{"formula": "monoclinic C12H10Cl2N6S2Zn", "sg": "C2/c", "xc": "HSE06 hybrid DFT", "calculated direct band gap [eV]": 3.19, "calculated band gap including spin-orbit coupling [eV]": 2.83}
{"formula": "tetragonal RhPd3Pt2", "sg": "P4/mmm", "xc": "r2SCAN meta-GGA", "remark": "metallic, and in good metals electrons carry most of the heat", "Pugh's ratio B/G": 2.93, "P-wave velocity VP [km/s]": 4.53, "speed of sound (transverse waves) [km/s]": 2.19, "mean sound velocity vm [km/s]": 2.47, "Debye temperature θD [K]": 298, "minimal lattice thermal conductivity (k_min) [W m⁻¹ K⁻¹]": 0.82}
{"formula": "tetragonal HgZn4Te5", "sg": "I-4m2", "case": "at 2 gigapascals", "xc": "DFT (PBEsol)", "lowest optical phonon frequency at Γ (imaginary shown as negative) [cm⁻¹]": 21.81}
{"formula": "P63/mmc MoSe2(0001) on R-3c AlF3(10-11)", "xc": "r²SCAN+rVV10 with HSE06 band edges", "hole barrier from the film into the substrate [eV]": 8.42, "electron barrier from the substrate into the film [eV]": -0.92}
{"formula": "monoclinic Sc2Ir2Ga3Al", "sg": "Cm", "xc": "r2SCAN meta-GGA", "product of resistivity and electron mean free path along the least favourable axis [×10⁻¹⁶ Ω m²]": 14.9}
{"formula": "orthorhombic LaPdCd2(001)", "sg": "Cmcm", "case": "terminated by Cd over LaPd", "xc": "r2SCAN meta-GGA", "outward displacement of the outermost Cd atoms relative to the slab centre [Å]": -0.10}
{"formula": "monoclinic CaGe2F6", "sg": "C2/c", "xc": "r2SCAN meta-GGA", "static εr": 5.3}
{"formula": "monoclinic Sr7PbTi12O32", "sg": "Cm", "xc": "HSE06 hybrid DFT", "net spin moment [μB/atom]": 0.00}